HSE06 gives monoclinic InAsSe₃ (space group C2/m, monoclinic) (carriers: electrons) a minimum direct CB1–CB2 splitting near the CBM (HSE06, up to 5 eV) of 0.26 eV and a HSE06-calculated limited DOS effective mass of electrons of 0.36 m0.